Simulation summary

VCrIr6 (space group P-6m2) by r2SCAN => Cr-site μ_spin magnitude (incl. SOC) 1.93 μ_B
Nb₃Ti₇ (space group Immm) by r2SCAN => ρλ product along the least favorable axis 14.1 ×10⁻¹⁶ Ω m², current spin polarisation P 5 %
ZrSrGe₂O₇ (space group C2), negative charge carriers (e⁻) by r2SCAN with spin–orbit coupling => thermoelectric power at 600 K and a carrier density of 1e+18 cm⁻³ -494 μV K⁻¹, thermoelectric power at 600 K and a carrier density of 1e+19 cm⁻³ -299 μV K⁻¹, thermoelectric power at 600 K and a carrier density of 1e+20 cm⁻³ -126 μV K⁻¹, thermoelectric power at 600 K and a carrier density of 1e+21 cm⁻³ -42 μV K⁻¹
ReCr₂O₆ (space group P4₂/mnm) by r2SCAN+U => bulk modulus 237 GPa